DFT results

Crystal	Symmetry	Method	Result
TlAlH₄	#140	DFT (r2SCAN)	unit cell volume 282.1 Å³; number of atoms in the cell 24; volume per atom 11.75 Å³
CsRb2TlCl6	R3	hybrid DFT (HSE06)	unit cell volume (hexagonal axes, 30 atoms) 1142 Å³
RbK₄Np₃O₁₂	#139	r2SCAN+U	unit cell volume 675.2 Å³; number of formula units Z 2; volume per atom 16.88 Å³
Ga₄AlSb₅	#44	DFT (r2SCAN)	unit cell volume 580.0 Å³; number of formula units Z 2
SrPtGeSi₂	#42	TPSS	unit cell volume 386.9 Å³; number of atoms in the cell 20; volume per atom 19.35 Å³
CsAg	#221	DFT (r2SCAN)	unit cell volume 87.16 Å³; number of formula units Z 1
BaCrPO₆	#149	vdW-DF-cx	unit cell volume (9 atoms) 115.2 Å³
Ti2PdN	R-3m	MACE-MPA-0 (machine-learned potential)	unit cell volume (hexagonal axes, Z = 3) 154.9 Å³